DFT results

With r²SCAN, we obtain for MoN (P63/mmc) a λ at the reflectance dip of 450 nm and a R_min at the reflectivity dip of 36 %.

With r²SCAN, we obtain for tetragonal Mo5As4 (I4/m) a λ at the reflectance dip of 490 nm and a R_min at the reflectivity dip of 45 %.

Calculations on cubic CdCu2Zr (Fm-3m) with r²SCAN yield a λ at the reflectance dip of 570 nm and a R_min at the reflectivity dip of 37 %.

Calculations on hexagonal Al3ZnSc3Ge2 (P-62m) with r²SCAN yield a λ at the reflectance dip of 420 nm and a R_min at the reflectivity dip of 50 %.

Calculations on tetragonal RuNi2Zr3 (P4/mmm) with r²SCAN yield a λ at the reflectance dip of 440 nm and a R_min at the reflectivity dip of 44 %.

Calculations on tetragonal RhScGe (P4/nmm) with r²SCAN yield a λ at the reflectance dip of 720 nm and a R_min at the reflectivity dip of 40 %.

Calculations on orthorhombic Ga4HfSc (Immm) with r²SCAN yield a λ at the reflectance dip of 570 nm and a R_min at the reflectivity dip of 51 %.

With r²SCAN, we obtain for orthorhombic Au5Cs7H2 (Immm) a λ at the reflectance dip of 600 nm and a R_min at the reflectivity dip of 7 %.

Calculations on tetragonal SnMnO4 (I-4m2) with r2SCAN+U yield a λ at the reflectance dip of 560 nm and a R_min at the reflectivity dip of 14 %.

Calculations on Sc2Hf3ZrN6 (C2/m) with r²SCAN yield a λ at the reflectance dip of 430 nm and a R_min at the reflectivity dip of 5 %.

With r²SCAN, we obtain for hexagonal Ir3Nb2Zr3 (P63/mcm) a λ at the reflectance dip of 390 nm and a R_min at the reflectivity dip of 50 %.

Calculations on orthorhombic CuYCaSi3 (Fmmm) with r²SCAN yield a λ at the reflectance dip of 430 nm and a R_min at the reflectivity dip of 39 %.

With r²SCAN, we obtain for tetragonal Zn2AgNi (P4/mmm) a λ at the reflectance dip of 490 nm and a R_min at the reflectivity dip of 37 %.

With r²SCAN, we obtain for tetragonal Sn2CuLi2 (I41/amd) a λ at the reflectance dip of 650 nm and a R_min at the reflectivity dip of 27 %.

Calculations on hexagonal Ru2La2I (P63/mmc) with r2SCAN+rVV10 yield a λ at the reflectance dip of 580 nm and a R_min at the reflectivity dip of 43 %.

Calculations on rhombohedral CuPt2Ge4 (R-3m) with r²SCAN yield a λ at the reflectance dip of 510 nm and a R_min at the reflectivity dip of 56 %.

With r2SCAN+rVV10, we obtain for orthorhombic InFrTe (Cmcm) a λ at the reflectance dip of 660 nm and a R_min at the reflectivity dip of 20 %.

With r²SCAN, we obtain for tetragonal IrRh2ZrB (P4/mmm) a λ at the reflectance dip of 630 nm and a R_min at the reflectivity dip of 42 %.

Calculations on hexagonal SnCu2La2Si (P-6m2) with r²SCAN yield a λ at the reflectance dip of 480 nm and a R_min at the reflectivity dip of 39 %.

Calculations on rhombohedral AlZn2Au4Sr (R-3m) with r²SCAN yield a λ at the reflectance dip of 570 nm and a R_min at the reflectivity dip of 65 %.

With r²SCAN, we obtain for rhombohedral MnSbS2 (R-3m) a λ at the reflectance dip of 410 nm and a R_min at the reflectivity dip of 40 %.